Task: estimate the r2SCAN with independent particles and HSE06's gap result for CaEu4Br4F6 [I4/mmm] (gap: HSE06, wavelength: 589, thickness: 500).
Answer: IPA optical dielectric constant 3.21

Task: estimate the r2SCAN+rVV10 with independent particles and HSE06's gap result for CsTaB2O6 [Cc] (gap: HSE06, wavelength: 589, thickness: 500).
Answer: IPA optical dielectric constant 3.17

Q: What does r2SCAN with independent particles and r2SCAN's gap give for antiperovskite Na3HTe?
A: The IPA optical dielectric constant is 4.48, the reciprocal dispersive power is 11.0 and the spread in the absorption edge across light polarizations is 0.00 eV.

Task: estimate the r2SCAN+rVV10 with independent particles and HSE06's gap result for Ra3Ga2Se6 [C2/c].
Answer: IPA optical dielectric constant 5.47, reciprocal dispersive power 12.3, spread in the absorption edge across light polarizations 0.43 eV, photovoltaic efficiency limit for an absorber thickness of 500 nm 4.9 % and linear absorption coefficient at a wavelength of 589 nm 0.00 per μm